DFT results

1. rhombohedral CaLu$_2$Te$_4$ (space group R-3m): r²SCAN+rVV10 unit-cell volume (hexagonal axes) 682.7 Å³, number of formula units Z 3
2. ZrCuSn (space group P63mc): DFT-PBEsol unit-cell volume 109.5 Å³, number of atoms in the cell 6, volume per atom 18.26 Å³
3. tetragonal Al$_4$CdMgY$_6$ (space group P4/mmm): MACE-MPA-0 (machine-learned potential) unit-cell volume 297.7 Å³, number of formula units Z 1
4. NaCl-type ytterbium monosulfide: DFT-HSE06 unit-cell volume 185.9 Å³, number of atoms in the cell 8, volume per atom 23.24 Å³